Computed values

Crystal & Symmetry & System & Method & Remark & Result \\
\hline
tetragonal Ag2InAlTe4 & I-4 & V_Ag, site 2c at 0 0.5 0.25 & DD-RSH-CAM & - & transition level ε(0/-) measured from the VBM 0.05 eV; transition level ε(0/-) measured down from the CBM 1.80 eV \\
monoclinic Ba2LaNbO6 & C2/m & V_O, site 4i at 0.27 0 0.2 & DD-RSH-CAM & further charges may be stable & transition level ε(2+/+) measured from the VBM 4.46 eV; transition level ε(2+/+) measured down from the CBM 1.28 eV; transition level ε(+/0) measured from the VBM 5.12 eV \\
monoclinic HfO2 & P21/c & F on O's site next to interstitial N & PBE0 & F_O–N_i can rearrange into a lower defect & transition level ε(4+/3+) measured from the VBM 1.14 eV; transition level ε(3+/2+) measured from the VBM 2.25 eV; transition level ε(2+/0) measured from the VBM 2.60 eV \\
smithsonite (ZnCO3) & R-3c & H_i & r2SCAN with HSE06 band edges & - & transition level ε(+/-) measured from the VBM 3.23 eV; transition level ε(+/-) measured down from the CBM 2.60 eV \\